La2Co15Al2 (R-3m)
functional: r2SCAN
total magnetic moment per atom: 1.22 μ_B/atom